Calculations on Y10Sn3Te3 (space group No. 189) with DFT-r2SCAN yield an energy above hull (E_hull) of 36 meV atom⁻¹, a cohesive energy of 4.60 eV atom⁻¹, a D(EF) of 0.54 per eV per atom, a bare linear specific-heat coefficient γb of 20.2 mJ/(mol K²), a theoretical density of 6.05 g/cm³ and a formation energy E_f calculated with spin–orbit coupling (SOC) of -0.987 eV atom⁻¹.

With DFT-r2SCAN, we obtain for ScZr2 (space group No. 63) an energy above hull (E_hull) of 8 meV atom⁻¹, a cohesive energy of 5.14 eV atom⁻¹, a D(EF) of 0.82 per eV per atom, a bare linear specific-heat coefficient γb of 5.82 mJ/(mol K²) and a theoretical density of 5.31 g/cm³.

Calculations on ScZr2Pt (space group No. 71) with DFT-r2SCAN yield an energy above hull (E_hull) of 127 meV atom⁻¹, a cohesive energy of 5.88 eV atom⁻¹, a D(EF) of 0.62 per eV per atom, a bare linear specific-heat coefficient γb of 5.88 mJ/(mol K²), a theoretical density of 8.64 g/cm³ and a formation energy E_f calculated with spin–orbit coupling (SOC) of -0.602 eV atom⁻¹.

Calculations on Y2Ni2Se (space group No. 166) with DFT-r2SCAN yield an energy above hull (E_hull) of 0.0 meV atom⁻¹, a cohesive energy of 5.08 eV atom⁻¹, a D(EF) of 0.57 per eV per atom, a bare linear specific-heat coefficient γb of 6.65 mJ/(mol K²) and a theoretical density of 6.13 g/cm³.

Calculations on Sr8CuZn2 (space group No. 2) with DFT-r2SCAN yield an energy above hull (E_hull) of 72 meV atom⁻¹, a cohesive energy of 1.94 eV atom⁻¹, a D(EF) of 0.81 per eV per atom, a bare linear specific-heat coefficient γb of 20.9 mJ/(mol K²) and a theoretical density of 3.04 g/cm³.

With DFT-r2SCAN, we obtain for BaCu2Ga (space group No. 59) an energy above hull (E_hull) of 19 meV atom⁻¹, a cohesive energy of 3.40 eV atom⁻¹, a D(EF) of 0.48 per eV per atom, a bare linear specific-heat coefficient γb of 4.56 mJ/(mol K²) and a theoretical density of 6.19 g/cm³.

With DFT-r2SCAN, we obtain for La6RuIr2 (space group No. 14) an energy above hull (E_hull) of 40 meV atom⁻¹, a cohesive energy of 5.43 eV atom⁻¹, a D(EF) of 0.85 per eV per atom, a bare linear specific-heat coefficient γb of 18.00 mJ/(mol K²), a theoretical density of 7.89 g/cm³ and a formation energy E_f calculated with spin–orbit coupling (SOC) of -0.505 eV atom⁻¹.

Calculations on Rh4Zn3Si (space group No. 139) with DFT-r2SCAN yield an energy above hull (E_hull) of 12 meV atom⁻¹, a cohesive energy of 4.50 eV atom⁻¹, a D(EF) of 0.27 per eV per atom, a bare linear specific-heat coefficient γb of 5.12 mJ/(mol K²) and a theoretical density of 10.15 g/cm³.

Calculations on VMnSi4 (space group No. 12) with DFT-r2SCAN yield an energy above hull (E_hull) of 39 meV atom⁻¹, a cohesive energy of 4.74 eV atom⁻¹, a D(EF) of 0.31 per eV per atom, a bare linear specific-heat coefficient γb of 4.38 mJ/(mol K²) and a theoretical density of 5.06 g/cm³.

Calculations on Ho5Pt4 (space group No. 62) with DFT-r2SCAN yield an energy above hull (E_hull) of 6 meV atom⁻¹, a D(EF) of 0.64 per eV per atom, a bare linear specific-heat coefficient γb of 13.59 mJ/(mol K²) and a theoretical density of 13.22 g/cm³.

Calculations on Mg3AgAu (space group C2/m) with DFT-r2SCAN yield an energy above hull (E_hull) of 45 meV atom⁻¹, a cohesive energy of 2.63 eV atom⁻¹, a D(EF) of 0.29 per eV per atom, a bare linear specific-heat coefficient γb of 3.35 mJ/(mol K²), a theoretical density of 6.75 g/cm³ and a formation energy E_f calculated with spin–orbit coupling (SOC) of -0.353 eV atom⁻¹.

Calculations on Mg6RhZn (space group No. 139) with DFT-r2SCAN yield an energy above hull (E_hull) of 56 meV atom⁻¹, a cohesive energy of 2.33 eV atom⁻¹, a D(EF) of 0.30 per eV per atom, a bare linear specific-heat coefficient γb of 5.60 mJ/(mol K²) and a theoretical density of 3.47 g/cm³.

Calculations on Pd4BiAs3 (space group No. 44) with DFT-r2SCAN yield an energy above hull (E_hull) of 36 meV atom⁻¹, a cohesive energy of 3.72 eV atom⁻¹, a D(EF) of 0.42 per eV per atom, a bare linear specific-heat coefficient γb of 7.84 mJ/(mol K²), a theoretical density of 9.66 g/cm³ and a formation energy E_f calculated with spin–orbit coupling (SOC) of -0.292 eV atom⁻¹.

Calculations on SrPtGa (space group Pnma) with DFT-r2SCAN yield an energy above hull (E_hull) of 50 meV atom⁻¹, a cohesive energy of 4.31 eV atom⁻¹, a D(EF) of 0.77 per eV per atom, a bare linear specific-heat coefficient γb of 5.43 mJ/(mol K²), a theoretical density of 8.92 g/cm³ and a formation energy E_f calculated with spin–orbit coupling (SOC) of -0.844 eV atom⁻¹.

Calculations on RbTlSb (space group No. 12) with r2SCAN+rVV10 yield an energy above hull (E_hull) of 20 meV atom⁻¹, a cohesive energy of 2.37 eV atom⁻¹, a D(EF) of 0.16 per eV per atom, a bare linear specific-heat coefficient γb of 1.17 mJ/(mol K²), a theoretical density of 6.26 g/cm³ and a formation energy E_f calculated with spin–orbit coupling (SOC) of -0.376 eV atom⁻¹.

With DFT-r2SCAN, we obtain for LaIrSn3 (space group No. 107) an energy above hull (E_hull) of 29 meV atom⁻¹, a cohesive energy of 4.80 eV atom⁻¹, a D(EF) of 0.31 per eV per atom, a bare linear specific-heat coefficient γb of 3.70 mJ/(mol K²), a theoretical density of 9.03 g/cm³ and a formation energy E_f calculated with spin–orbit coupling (SOC) of -0.622 eV atom⁻¹.

With DFT-r2SCAN, we obtain for Fe3N (space group C2221) an energy above hull (E_hull) of 76 meV atom⁻¹, a cohesive energy of 4.71 eV atom⁻¹, a D(EF) of 0.44 per eV per atom, a bare linear specific-heat coefficient γb of 4.16 mJ/(mol K²) and a theoretical density of 7.20 g/cm³. In the lab, Fe3N (P6322) shows a density of 7.36 g/cm³.

With DFT-r2SCAN, we obtain for CaBe2Ge2-type ThCo2P2 an energy above hull (E_hull) of 0.0 meV atom⁻¹, a cohesive energy of 5.47 eV atom⁻¹, a D(EF) of 0.29 per eV per atom, a bare linear specific-heat coefficient γb of 3.40 mJ/(mol K²), a theoretical density of 9.32 g/cm³ and a formation energy E_f calculated with spin–orbit coupling (SOC) of -1.038 eV atom⁻¹.

With DFT-r2SCAN, we obtain for Gd2ZnGa3 (space group Cm) an energy above hull (E_hull) of 16 meV atom⁻¹, a cohesive energy of 3.68 eV atom⁻¹, a D(EF) of 0.23 per eV per atom, a bare linear specific-heat coefficient γb of 3.18 mJ/(mol K²) and a theoretical density of 8.07 g/cm³.

With DFT-r2SCAN, we obtain for Hf2NbMn3 (space group No. 38) an energy above hull (E_hull) of 45 meV atom⁻¹, a cohesive energy of 4.91 eV atom⁻¹, a D(EF) of 0.87 per eV per atom, a bare linear specific-heat coefficient γb of 12.24 mJ/(mol K²), a theoretical density of 10.08 g/cm³ and a formation energy E_f calculated with spin–orbit coupling (SOC) of -0.101 eV atom⁻¹.

Calculations on CoNi3 (space group No. 123) with DFT-r2SCAN yield an energy above hull (E_hull) of 11 meV atom⁻¹, a cohesive energy of 4.67 eV atom⁻¹, a D(EF) of 1.14 per eV per atom, a bare linear specific-heat coefficient γb of 10.80 mJ/(mol K²) and a theoretical density of 9.25 g/cm³.

Calculations on La4GeTe2Se (space group No. 10) with r2SCAN+rVV10 yield an energy above hull (E_hull) of 1 meV atom⁻¹, a cohesive energy of 5.40 eV atom⁻¹, a D(EF) of 0.44 per eV per atom, a bare linear specific-heat coefficient γb of 8.24 mJ/(mol K²), a theoretical density of 6.31 g/cm³ and a formation energy E_f calculated with spin–orbit coupling (SOC) of -1.813 eV atom⁻¹.

With DFT-r2SCAN, we obtain for CaPt5P (space group No. 123) an energy above hull (E_hull) of 85 meV atom⁻¹, a cohesive energy of 5.49 eV atom⁻¹, a D(EF) of 0.33 per eV per atom, a bare linear specific-heat coefficient γb of 5.53 mJ/(mol K²), a theoretical density of 15.42 g/cm³ and a formation energy E_f calculated with spin–orbit coupling (SOC) of -0.602 eV atom⁻¹.

With r2SCAN+U+rVV10, we obtain for CsV2Cl8 (space group No. 12) an energy above hull (E_hull) of 93 meV atom⁻¹, a D(EF) of 0.64 per eV per atom, a bare linear specific-heat coefficient γb of 16.7 mJ/(mol K²) and a theoretical density of 2.49 g/cm³.